DFT results

MgSnO3 (I4/mcm), electrons | r²SCAN with spin–orbit coupling | highest power factor over relaxation time (300 K) 2.1 ×10¹⁰ W/(m K² s) | highest power factor over relaxation time (600 K) 5.8 ×10¹⁰ W/(m K² s) | highest power factor over relaxation time (900 K) 11 ×10¹⁰ W/(m K² s)
Mg3SeS2 (Cc), electron transport | r²SCAN with spin–orbit coupling | highest power factor over relaxation time (300 K) 7.8 ×10¹⁰ W/(m K² s) | highest power factor over relaxation time (600 K) 25 ×10¹⁰ W/(m K² s) | highest power factor over relaxation time (900 K) 45 ×10¹⁰ W/(m K² s)